DFT results

* NbMoO₅ in Amm2: DFT (PBE) cell volume (Z = 2) 192.6 Å³
* Cu3AlTe3 in Pnma: DFT (r2SCAN) cell volume 691.6 Å³, number of formula units Z 4, volume per atom 24.70 Å³
* Mg4PdAg in P4/mmm: DFT-LDA cell volume (Z = 1) 106.4 Å³
* Ta₂Os in P3̄m1: r²SCAN-L cell volume 99.75 Å³, number of atoms in the cell 6
* HfZn₅ in Cmmm: DFT (PBEsol) cell volume 181.3 Å³, number of formula units Z 2, volume per atom 15.10 Å³
* WRh₂Co in Ama2: PET-OMat-S (machine-learned potential) cell volume 216.7 Å³, number of formula units Z 4
* YCu₈Ga₇O₁₆ in C2/m: r²SCANh cell volume 723.8 Å³, number of atoms in the cell 64
* Pb3SeTe2 in P-6m2: DFT (PBEsol) cell volume (Z = 1) 191.9 Å³, volume per atom 31.99 Å³